First-principles data

At the r2SCAN+rVV10 level, Li2ZnCl4 [I-42m] shows a total magnetic moment per formula unit of 0.00 μB. At the r2SCANh level, defect pyrochlore AgSbO3 shows a total magnetic moment per formula unit of 0.00 μB. According to DFT (PBEsol), CoPd2CuO [No. 123] (remark: another spin order may be lower) has a total magnetic moment per formula unit of 1.53 μB. According to r2SCAN meta-GGA, Nb2AgC [No. 164] has a total magnetic moment per formula unit of 0.00 μB. According to r2SCAN+rVV10, Ag2Ta2Se5 [No. 14] (remark: the magnetic order is undecided) has a total magnetic moment per formula unit of 1.50 μB. According to r2SCAN meta-GGA, SrRu2Te5 [No. 15] has a total magnetic moment per formula unit of 0.00 μB. According to r2SCAN meta-GGA, La27WPt17 [No. 1] has a total magnetic moment per formula unit of 0.00 μB. At the r2SCAN meta-GGA level, Pd6Ag5Sn [No. 47] shows a total magnetic moment per formula unit of 0.00 μB. At the r2SCAN+rVV10 level, Ta7W2ReSb2 [No. 115] shows a total magnetic moment per formula unit of 0.00 μB. At the r2SCAN meta-GGA level, TiMnSb [No. 129] shows a total magnetic moment per formula unit of 0.00 μB. According to r2SCANh, Ca11ZnC24 [No. 6] has a total magnetic moment per formula unit of 0.00 μB. At the r2SCAN meta-GGA level, MnFe3N4 [No. 121] shows a total magnetic moment per formula unit of 0.81 μB.